r²SCAN predicts that CuPd2Sn [Fm-3m] (remark: without LO-TO splitting) has an ω_max(Γ) of 177 cm^-1. PET-OMAD-S (machine-learned potential) gives AlIn3AsSb3 [Pmm2] a wavenumber of the lowest-lying optical phonon at the Brillouin zone centre (negative if imaginary) of 33.78 cm^-1. PBEsol+DMFT gives a neutral Nb vacancy in TaNbC2 [R3m] (28-atom cell) a maximum long-time d-shell magnetic moment in the paramagnetic phase of 0.043 Bohr magnetons and a maximum equal-time d-shell moment of 1.656 Bohr magnetons. r²SCAN predicts that KAg2Hg2F7 [Imm2] has an average electron effective mass of 0.52 m_0. r²SCAN + spin-orbit coupling gives W2CoIr9 [P4/mmm] a Co orbital moment for magnetization along the a axis of 0.106 Bohr magnetons and a μ_orb of Co (spins ∥ b) of 0.094 Bohr magnetons. r²SCAN gives Pt4InSn12 [Im-3] an incompressibility of 81 GPa. r²SCAN gives Y3ZrCu4 [P4/mmm] an unscreened Drude plasma frequency ħω_p of 4.01 eV, a lowest bare plasma energy over all polarisations of 2.68 eV, a lowest plasmon energy of 12.42 eV, a plasmonic quality factor −ε1/ε2 at 633 nm of 0.28, an opaque-surface solar absorptance α_sol of 41 % and a T_vis of a 10 nm film of 43 %. r²SCAN predicts that CaMnSn [P4/nmm] has a shear modulus G of 34.0 GPa, a tensile modulus of 82.6 GPa, a Poisson's ratio (μ) of 0.22, a crystal density of 4.71 g/cc, a bulk modulus of 48.4 GPa and an elastic anisotropy index Aᵁ of 0.19.